Simulation summary

hybrid DFT (HSE06) gives AgSnF6 [P-1] a calculated direct gap Eg^dir of 2.97 eV.

hybrid DFT (HSE06) gives PbS [P63/mmc] a calculated direct gap Eg^dir of 1.93 eV, a calculated energy gap including spin-orbit interaction of 1.15 eV and a calculated direct gap Eg,dir with spin-orbit coupling included of 1.15 eV. When PbS (phase not stated) is measured, the band gap is 0.41 eV (bulk value). When PbS (rocksalt, Fm-3m) is measured, the smallest direct gap is 0.41 eV (300 K).